Simulation summary

Formula  Space group  Method  Formation enthalpy [eV atom⁻¹]
Sc6PtP2Se3  C2/m  r²SCAN  -1.70